First-principles data

Q: What does r²SCAN give for La3AuGeS7 (P63)?
A: The n(La 5d) per atom summed over filled states is 1.7, the n(La 4f) per atom summed over filled states is 0.2, the VBM-referenced center of mass of the occupied La 4f partial DOS is -1.45 eV, the n(Au 5d) per atom summed over filled states is 9.6, the VBM-referenced center of mass of the occupied Au 5d partial DOS is -3.42 eV and the n(Ge 4s) per atom summed over filled states is 1.2.

Q: What does r2SCAN+rVV10 give for C22H4F10N4O2 (P-1)?
A: The n(N 2p) per atom summed over filled states is 3.3, the VBM-referenced center of mass of the occupied N 2p partial DOS is -3.81 eV, the n(F 2p) per atom summed over filled states is 5.2 and the VBM-referenced center of mass of the occupied F 2p partial DOS is -6.56 eV.

Q: What does r2SCAN+rVV10 give for Pb2(AsF6)(HF2)F2 (P-1)?
A: The n(Pb 6s) per atom summed over filled states is 1.9, the VBM-referenced center of mass of the occupied Pb 6s partial DOS is -3.91 eV, the n(Pb 6p) per atom summed over filled states is 0.7, the VBM-referenced center of mass of the occupied Pb 6p partial DOS is -2.91 eV, the n(As 4s) per atom summed over filled states is 0.6 and the VBM-referenced center of mass of the occupied As 4s partial DOS is -10.14 eV.

Q: What does r2SCAN+U give for LiMn(CO3)2 (P-1)?
A: The n(Mn 3d) per atom summed over filled states is 4.9, the VBM-referenced center of mass of the occupied Mn 3d partial DOS is -3.60 eV, the n(C 2p) per atom summed over filled states is 1.4, the VBM-referenced center of mass of the occupied C 2p partial DOS is -6.71 eV, the n(O 2p) per atom summed over filled states is 4.8 and the VBM-referenced center of mass of the occupied O 2p partial DOS is -3.89 eV.

Q: What does r2SCAN+U+rVV10 give for FeClF6 (P21)?
A: The n(Fe 3d) per atom summed over filled states is 5.5, the VBM-referenced center of mass of the occupied Fe 3d partial DOS is -5.20 eV, the n(Cl 3p) per atom summed over filled states is 3.4, the VBM-referenced center of mass of the occupied Cl 3p partial DOS is -4.54 eV, the n(F 2p) per atom summed over filled states is 5.5 and the VBM-referenced center of mass of the occupied F 2p partial DOS is -2.76 eV.

Task: estimate the r²SCAN result for Nb12CuAl3 (Pmmm).
Answer: n(Nb 4d) per atom summed over filled states 4.3, niobium 4d band centre (filled states only, Fermi level at zero) -1.90 eV, n(Cu 3d) per atom summed over filled states 9.6, copper 3d band centre (filled states only, Fermi level at zero) -3.46 eV, n(Al 3p) per atom summed over filled states 2.2 and aluminum 3p band centre (filled states only, Fermi level at zero) -2.54 eV

Q: What does r2SCAN+rVV10 give for Na2U2PuSe6 (C2/m)?
A: The n(Se 4p) per atom summed over filled states is 4.6 and the VBM-referenced center of mass of the occupied Se 4p partial DOS is -3.04 eV.

Task: estimate the r²SCAN result for Y2CuGe4 (Amm2).
Answer: n(Y 4d) per atom summed over filled states 2.2, yttrium 4d band centre (filled states only, Fermi level at zero) -2.70 eV, n(Cu 3d) per atom summed over filled states 9.7, copper 3d band centre (filled states only, Fermi level at zero) -4.00 eV, n(Ge 4s) per atom summed over filled states 1.4 and germanium 4s band centre (filled states only, Fermi level at zero) -8.77 eV